| Formula | Space group | Functional | Remark | Result |
|---|---|---|---|---|
| InGaNSb | #160 | r2SCAN meta-GGA | - | cell volume (hexagonal axes, Z = 3) 260.2 Å³ |
| TaNi6Si4 | P-6m2 | HSE06 hybrid DFT | - | volume of the unit cell (11 atoms) 128.1 Å³ |
| MgO | #123 | DFT-LDA | doubtful: it relaxed to a cell whose proportions differ from the given one's by over 8% | conventional cell volume (Z = 1) 28.99 Å³; volume per atom 14.49 Å³ |
| Au4(SO4)Te | P213 | r2SCAN meta-GGA | - | volume of the conventional unit cell 666.8 Å³; number of formula units Z 4 |
| InAlP2 | #12 | r2SCAN meta-GGA | - | unit cell volume 147.1 Å³; number of formula units Z 2; volume per atom 18.38 Å³ |
| TlNi2IrO6 | R3 | r2SCAN+U | - | unit cell volume (hexagonal axes, Z = 3) 336.0 Å³ |
| BaCr2Se4 | Pmmn | r2SCAN+rVV10 | - | volume of the unit cell 720.2 Å³; number of atoms in the cell 28 |
| MgBi2O6 | #31 | GGA-PBEsol | - | volume of the conventional unit cell (18 atoms) 240.5 Å³ |
| rock-salt YSb | - | DFT-LDA | - | cell volume (8 atoms) 222.1 Å³; volume per atom 27.76 Å³ |
| BaZrTi2O7 | #5 | optB88-vdW | - | volume of the conventional unit cell (Z = 2) 341.1 Å³ |
| Y3PS2 | #15 | MACE-MPA-0 (machine-learned potential) | - | cell volume 522.6 Å³; number of atoms in the cell 24; volume per atom 21.78 Å³ |
| Cs4Pd2Te3Se | Pm | HSE06 hybrid DFT | - | volume of the conventional unit cell 372.3 Å³; number of formula units Z 1 |
| TiGe5 | #51 | r2SCAN meta-GGA | - | volume of the unit cell 227.9 Å³; number of formula units Z 2; volume per atom 18.99 Å³ |
| K2LiNbO4 | C2/m | r2SCAN meta-GGA | - | cell volume V (32 atoms) 538.9 Å³ |
| rock-salt SnSe | Fm-3m | r2SCAN+SOC | - | volume of the conventional unit cell 216.3 Å³; number of atoms in the cell 8 |
| CdIn2GeAs4 | I-42m | SG4 | - | unit cell volume (16 atoms) 424.2 Å³ |
| malayaite (CaSnSiO5) | - | HSE06 hybrid DFT | - | volume of the unit cell (Z = 4) 393.6 Å³ |
| Ga2AlP3 | #156 | PET-MAD-S 1.6 (machine-learned potential) | - | unit cell volume (12 atoms) 244.4 Å³ |
| As | Pm-3m | DFT-LDA | - | unit-cell volume (1 atom) 19.32 Å³; volume per atom 19.32 Å³ |
| Ti | Im-3m | DFT-LDA | - | unit cell volume 31.60 Å³; number of atoms in the cell 2; volume per atom 15.80 Å³ |
| FeCl2 | #136 | GGA-PBE | not the ground state | unit cell volume (Z = 2) 126.5 Å³ |
| Ca2ZnGe3 | #25 | r2SCAN meta-GGA | - | unit cell volume 133.2 Å³; number of formula units Z 1; volume per atom 22.20 Å³ |
| La3Y2NpN6 | #12 | r2SCAN meta-GGA | - | cell volume V (Z = 2) 395.8 Å³ |
| PbCu11Zn6AlGe5Se24 | P1 | HSE06 hybrid DFT | - | conventional cell volume (48 atoms) 1096 Å³; volume per atom 22.83 Å³ |
| LuNiBC | P4/nmm | r2SCAN meta-GGA | - | conventional cell volume 90.80 Å³; number of atoms in the cell 8 |
| TiNbRu2 | #123 | PET-OMat-S (machine-learned potential) | - | unit cell volume (4 atoms) 61.27 Å³ |
| Nb4VMo5 | #123 | r2SCAN meta-GGA | - | unit cell volume 162.0 Å³; number of formula units Z 1; volume per atom 16.20 Å³ |
| Pt6CuSb | #123 | r2SCAN meta-GGA | - | volume of the conventional unit cell 124.0 Å³; number of atoms in the cell 8 |
| HfMo | Pm-3m | r2SCAN meta-GGA | - | unit-cell volume 36.28 Å³; number of atoms in the cell 2; volume per atom 18.14 Å³ |
| RbC9 | #12 | r2SCAN meta-GGA | - | volume of the unit cell 1081 Å³; number of atoms in the cell 80 |
| KBi2Po2 | #166 | r2SCAN+rVV10 | - | unit-cell volume (hexagonal axes, 15 atoms) 577.4 Å³ |
| Ge5Si2C3 | #8 | PET-MAD-S 1.6 (machine-learned potential) | - | unit-cell volume 282.9 Å³; number of atoms in the cell 20 |